Experiment gives CaP4O11 (phase not stated) a refractive index of 1.47 (at 589 nm, least principal value) and a refractive index of 1.497 (at 589 nm, middle principal value). According to r2SCAN shifted to the HSE06 gap, CaP4O11 (P21/c) has a refractive index n at 589 nm for polarisation normal to (100) of 1.50, a refractive index along the b axis at 589 nm of 1.52 and a RI at 589 nm (along c) of 1.53.